HSE06 hybrid DFT gives Zr3AlN [Cmcm] (-0.8% biaxial strain in the (010) plane) a density of states within about 0.2 eV of the Fermi energy of 0.390 states/eV per atom, a strain energy per atom of 2.065 meV per atom and an average in-plane normal stress (+ tensile, − compressive) of -2.407 GPa.

SOGGA predicts that InAl3N2As2 [Cm] has a density of states within about 0.2 eV of the Fermi energy of 0.111 states/eV per atom.

r²SCAN with HSE06 band edges gives a Fᵢ center in GaAlF₆ [R3̄, rhombohedral] a N_unpaired (q = +1) of 0.00, a N_unpaired (q = 0) of 1 and a N_unpaired (q = -1) of 0.00.

r²SCAN + spin-orbit coupling gives holes in Li₈PtO₆ [R3̄, rhombohedral] (remark: The holes are so heavy that they may hop rather than move in bands, which the calculation assumes) a maximum power factor divided by relaxation time at 300 K of 13 ×10¹⁰ W/(m K² s), a maximum power factor divided by relaxation time at 600 K of 10 ×10¹⁰ W/(m K² s) and a maximum power factor divided by relaxation time at 900 K of 8.0 ×10¹⁰ W/(m K² s).